First-principles data

| Compound | Space group | Theory | E_f [eV atom⁻¹] |
|---|---|---|---|
| SbAsF8 | P1, triclinic | r²SCAN+D4 | -2.37 |
| Cs5S2Cl | P2_1/c, monoclinic | r²SCAN+rVV10 | -1.51 |